Calculations on GeSnSe2 in C2/m with rev-vdW-DF2 yield a volume of the unit cell of 207.5 Å³, a number of formula units Z of 2 and a volume per atom of 25.93 Å³. With r²SCAN, we obtain for Cs2AgBiBr6 in Fm-3m a unit cell volume of 1459 Å³ and a number of atoms in the cell of 40. Calculations on Cs2Rb2HFBr2 in P2/m with SevenNet-0 (machine-learned potential) yield a volume of the unit cell of 304.3 Å³ and a number of atoms in the cell of 8. With r²SCAN, we obtain for ordered Cd0.5Zn0.5SiP2 in I-4 a unit cell volume (16 atoms) of 321.1 Å³ and a volume per atom of 20.07 Å³. Calculations on In2Ga4O9 in P-3c1 with r²SCAN yield a conventional cell volume (30 atoms) of 318.6 Å³ and a volume per atom of 10.62 Å³. Calculations on MoMnP2 in P-3m1 with LDA yield a unit cell volume (4 atoms) of 51.50 Å³. Calculations on TaTi2AlB in P4/mmm with r²SCAN yield a volume of the conventional unit cell (Z = 1) of 77.92 Å³ and a volume per atom of 15.58 Å³. Calculations on Hg4SSe2Te in P-4m2 with PBEsol+U+SOC yield a cell volume of 231.6 Å³ and a number of formula units Z of 1.